First-principles data

cubic potassium hexabromoiridate(IV) was studied in DFT-r2SCAN, where its magnon bandwidth equals 147 meV.
Cu1 Li4 Ni3 O8 [#12] was studied in r2SCAN+U, where its effective density of valence states at 300 K equals 6.2e+19 per cm³, its distance to the next valence band of its spin equals 0.15 eV and its distance to the valence top of the other spin equals 0.00 eV.
Hole transport in silver indium tungstate [#13] was studied in HSE06 with spin–orbit coupling (remark: The holes are so heavy that they may hop rather than move in bands, which the calculation assumes), where its highest power factor over relaxation time (300 K) equals 7.2 ×10¹⁰ W/(m K² s), its highest power factor over relaxation time (600 K) equals 8.0 ×10¹⁰ W/(m K² s) and its highest power factor over relaxation time (900 K) equals 7.6 ×10¹⁰ W/(m K² s).
Nb1 Ta2 Ti4 [#2] was studied in DFT-r2SCAN, where its largest spin moment within a sphere equals 0.49 μB.
Within DFT-r2SCAN, Hf4 N2 Sn1 Zn1 [#187] is found to have a volume of 16.0 Å³/atom.
Within DFT-r2SCAN, Ga2 Ni3 Pt2 [#12] is found to have a mean Bader basin volume (Ni) of 10.9 Å³, a mean Bader basin volume (Pt) of 18.3 Å³ and a mean Bader basin volume (Ga) of 10.9 Å³.
Within DFT-r2SCAN, Co1 Ir1 Sc2 [#123] is found to have an interband ε2 (0.5 eV) of 30, an interband ε2 (0.75 eV) of 44, an interband ε2 (1 eV) of 50, an interband ε2 (1.25 eV) of 29, an interband ε2 (1.5 eV) of 16 and an interband ε2 (2 eV) of 15.
Mn2Pb3Se2Te3 [R3m] was studied in DFT-r2SCAN (remark: not the ground state; without LO-TO splitting), where its highest zone-center phonon frequency equals 167 cm-1.
Cs3BaNi2F9 [P-3m1] was studied in r2SCAN+U, where its energy above hull equals 48 meV/atom and its density equals 5.22 g/cm³.
Within DFT-r2SCAN, Al1 C2 Zr4 [#63] is found to have an elongation of the equilibrium shape of 1.02, a flatness of the equilibrium shape of 1.022, a share of the equilibrium shape on its main form of face of 41 %, a mean surface energy of the equilibrium shape of 1.93 J/m², a formation energy of a 5 nm particle of -0.466 eV per atom and a sphericity of the equilibrium shape of 0.91.
Hf1 Sc3 Zr4 [#25] was studied in DFT-r2SCAN, where its permittivity at 633 nm (ε1) equals 2.0 and its permittivity at 633 nm (ε2) equals 23.
Within DFT-r2SCAN, B8 Sc3 Zr1 [#191] is found to have a formation energy of -0.94 eV/atom.
TiFe4Al8 [I4/mmm] was studied in DFT-r2SCAN, where its states at the Fermi level per eV per atom of its element (Ti 3d) equals 1.04, its states at the Fermi level per eV per atom of its element (Fe 3d) equals 0.63 and its states at the Fermi level per eV per atom of its element (Al 3p) equals 0.14.
Within DFT-r2SCAN, GdNi4B [P6/mmm] is found to have an interband ε2 (3 eV) of 11 and an interband ε2 (5 eV) of 7.1.
Within r2SCAN+rVV10, V$_2$GaC (0001) [P6$_3$/mmc] on top of NbRu (111) [P4/mmm] is found to have a work of separation of 5.02 J/m², a shortest distance across of 2.36 Å and a contact potential of 0.37 eV.
C$_{10}$H$_{10}$N$_4$O$_2$ [#2] was studied in r2SCAN+rVV10, where its nearest neighbours (H–O) equals 0.97 Å, its nearest neighbours (C–H) equals 1.08 Å and its nearest neighbours (C–N) equals 1.16 Å.
Within r2SCAN+D4, spinel cadmium indate ([001] axis strained uniaxially by +1%) is found to have an energy relative to the unstrained cell of 0.368 meV/atom and a uniaxial stress, positive in tension of 0.868 GPa.
Within r2SCAN shifted to the HSE06 gap, Ca2Ru2O7 [Ima2] is found to have a calculated onset above band gap of 0.20 eV, an onset of direct absorption at 10 per μm of 2.27 eV, a direct absorption at 589 nm of 3.0 per μm and an efficiency of an ideal solar cell 0.5 μm thick by direct absorption of 21.7 %.
Interstitial N in amorphous Si4O5N2 (mean over sites) was studied in DFT-r2SCAN (remark: the same calculation in HSE06 failed its lab check in oxides; a learned potential made the glass), where its transition level above valence band (+1/0) equals 0.55 eV, its transition level above valence band (0/-1) equals 2.23 eV and its transition level above valence band (-1/-2) equals 2.79 eV.
Within PET-OMAD-S+D3(BJ) (machine-learned potential), wurtzite magnesium telluride ((0001) biaxial strain, ε = +0.75%) is found to have a lowest optical phonon at the zone centre (negative if imaginary) of 27.31 cm⁻¹, a mean lattice thermal conductivity at 300 K of 6.732 W/(m K), a lattice thermal conductivity across the c axis at 300 K of 6.522 W/(m K), a lattice thermal conductivity along the c axis at 300 K of 7.153 W/(m K) and a mean lattice thermal conductivity at 300 K with a single isotope of each element of 6.940 W/(m K).
Within rSCAN, the (010) ordered Sn$_{0.75}$Ge$_{0.25}$O$_2$ surface [#71] (9.9 Å thick film) is found to have a surface electron affinity of 6.62 eV.
Within DFT-r2SCAN, a pair made of a missing oxygen atom and a strontium dopant on a hafnium site (v$_{\mathrm{O}}$–Sr$_{\mathrm{Hf}}$) in ferroelectric orthorhombic hafnium oxide (remark: the host may rearrange around Sr_Hf–v_O(+2)) is found to have a binding energy (positive if they attract) (Sr_Hf(0) + v_O(+2) → Sr_Hf–v_O(+2)) of 0.89 eV.
Within DFT-HSE06, a pair made of interstitial fluorine and tin on a lattice site (F$_{\mathrm{i}}$–Sn$_{\mathrm{Ge}}$) in germanium is found to have a net spin moment (charge +1) of 0 μB and a net spin moment (charge -1) of 0 μB.
NiAgIn4 [P4/mmm] was studied in SevenNet-0 (machine-learned potential), where its lowest optical phonon at the zone centre (negative if imaginary) equals 55.50 cm⁻¹.
Ir2 Pt3 Rh1 Ti2 [#69] was studied in DFT-HSE06, where its longitudinal speed of sound in a polycrystal equals 5.572 km/s, its transverse speed of sound in a polycrystal equals 3.203 km/s and its elastic Debye temperature equals 435.7 K.
N3 Sc1 Y2 [#71] was studied in DFT-r2SCAN (remark: has imaginary modes; without LO-TO splitting), where its highest zone-center phonon frequency equals 538 cm-1.
Within DFT-HSE06, LiBaBiSe3 [P21/m] is found to have a calculated band gap of 2.10 eV.
Within DFT-r2SCAN, Al1 Lu3 O6 [#36] is found to have an electron Frohlich coupling of 1.78, an electron polaron binding of 121 meV, an electron polaron mass of 0.58 m_e, a hole Frohlich coupling of 5.08, a hole polaron binding of 364 meV and a mean longitudinal polar phonon of 66 meV.
Sn4S5 [I4/m] was studied in r2SCAN+rVV10, where its colour CIELAB (L*) equals 69, its colour CIELAB (a*) equals -5, its colour CIELAB (b*) equals -8 and its colour CIELAB (C*) equals 9.
Within DFT-r2SCAN, YCuSe2 [C2/m] is found to have a strongest infrared line of 161 cm-1, a strongest infrared line's intensity of 293 km/mol, a total infrared intensity of 914 km/mol and a highest polar longitudinal frequency of 236 cm-1.
HfZrBi4 [P2/m] was studied in r2SCAN+rVV10, where its states at Fermi level with spin-orbit coupling equals 0.38 per eV per atom.
Within r2SCANh, Ca3 S1 Se2 [#164] is found to have a calculated band gap of 3.14 eV.